At the hybrid DFT (HSE06) level, RbCuMnTe2 (F222) shows a unit cell volume of 601.0 Å³ and a number of atoms in the cell of 20.
At the r²SCAN+rVV10 level, N$_2$Na$_2$Zr (P$\bar{3}$m1) shows a unit cell volume of 85.70 Å³ and a number of atoms in the cell of 5.
At the DFT (r2SCAN) level, Sn5Ge3 (Cm) shows a unit cell volume (16 atoms) of 485.7 Å³.
At the r²SCAN+D3(BJ)-ATM level, tetragonal CaO$_3$Ti (I4/mcm) shows a unit cell volume of 222.0 Å³ and a number of atoms in the cell of 20.
According to hybrid DFT (HSE06), NTi$_4$ (Pm$\bar{3}$m) has a unit cell volume (Z = 1) of 71.08 Å³ and a volume per atom of 14.22 Å³.
According to DFT (r2SCAN), BeCd$_2$O$_3$ (Imm2) has a unit cell volume (Z = 2) of 148.0 Å³.
At the r²SCAN+D4 level, Ca$_2$O$_3$Sr (Immm) shows a unit cell volume (12 atoms) of 188.3 Å³ and a volume per atom of 15.69 Å³.
At the Tersoff (force field) level, zinc-blende GaN (F-43m) shows a unit cell volume (Z = 4) of 91.04 Å³ and a volume per atom of 11.38 Å³.
According to DFT (r2SCAN), AgBa$_4$ (Pm$\bar{3}$m) has a unit cell volume (Z = 1) of 295.9 Å³.
According to PET-OMat-S (machine-learned potential), MgOSr$_3$ (Pm$\bar{3}$m) has a unit cell volume of 151.0 Å³ and a number of formula units Z of 1.
According to OFR2, AgAuNiSn$_2$ (P3m1) has a unit cell volume (Z = 1) of 94.94 Å³.
At the DFT-PBEsol level, Co$_3$IrNi$_2$Ru$_2$ (Pmmm) shows a unit cell volume (8 atoms) of 92.96 Å³.
At the r²SCAN+rVV10 level, S$_4$Se$_2$TaW$_2$ (P3m1) shows a unit cell volume (Z = 1) of 179.8 Å³.
At the DFT (r2SCAN) level, BaGePt (P2$_1$3) shows a unit cell volume (Z = 4) of 313.1 Å³.
According to DFT (r2SCAN), MgO$_4$Te (P2$_1$/c) has a unit cell volume of 133.8 Å³, a number of formula units Z of 2 and a volume per atom of 11.15 Å³.
At the DFT-PBEsol level, FeP$_2$RuSr (I$\bar{4}$m2) shows a unit cell volume (10 atoms) of 168.9 Å³.
At the hybrid DFT (HSE06) level, B$_2$BiO$_7$SbSr (R3) shows a unit cell volume (hexagonal axes, 36 atoms) of 481.3 Å³.
According to DFT (r2SCAN), La5PdAu2 (Pbam) has a unit cell volume of 484.5 Å³ and a number of formula units Z of 2.
According to rigid-ion Morse (force field), GeMg$_4$O$_8$Si (F$\bar{4}$3m) has a unit cell volume of 562.3 Å³ and a number of formula units Z of 4.
According to DFT-PBEsol, Br$_4$ClILa$_2$ (Amm2) has a unit cell volume of 516.0 Å³, a number of formula units Z of 2 and a volume per atom of 32.25 Å³.
According to r²SCAN+rVV10, Au$_2$Se (P$\bar{3}$m1) has a unit cell volume (3 atoms) of 59.60 Å³.
At the DFT (r2SCAN) level, CdMgSe$_2$ (P2$_1$/m) shows a unit cell volume of 197.5 Å³, a number of atoms in the cell of 8 and a volume per atom of 24.68 Å³.
According to PET-OMAD-S (machine-learned potential), Al$_3$Ga$_3$InSb$_7$ (R3m) has a unit cell volume (hexagonal axes, Z = 3) of 1245 Å³.
At the DFT-PBEsol level, Cl$_3$CuNa$_2$ (I4/mmm) shows a unit cell volume of 235.0 Å³ and a number of formula units Z of 2.
According to DFT (r2SCAN), CdCu$_2$SSe$_3$Si (Cm) has a unit cell volume (16 atoms) of 344.2 Å³ and a volume per atom of 21.51 Å³.
According to HSE06+D3, HfMo$_2$ (Fd$\bar{3}$m) has a unit cell volume (Z = 8) of 410.4 Å³ and a volume per atom of 17.10 Å³.
At the MACE-MPA-0 (machine-learned potential) level, FeMgO$_4$ (Pnc2) shows a unit cell volume (12 atoms) of 128.8 Å³ and a volume per atom of 10.74 Å³.
At the r²SCAN+rVV10 level, Cu2SnTe2S (Imm2) shows a unit cell volume (12 atoms) of 302.5 Å³.
At the SevenNet-0 (machine-learned potential) level, hcp Al shows a unit cell volume (2 atoms) of 32.91 Å³.
According to PET-MAD-S 1.6+D3(BJ) (machine-learned potential), CdO$_2$Zn (R3m) has a unit cell volume (hexagonal axes, 24 atoms) of 329.0 Å³ and a volume per atom of 13.71 Å³.
According to DFT (r2SCAN), Mn5As4 (I4/m) has a unit cell volume of 323.3 Å³ and a number of atoms in the cell of 18.
According to DFT (r2SCAN), GeTiV (P$\bar{6}$2m) has a unit cell volume (Z = 3) of 136.1 Å³.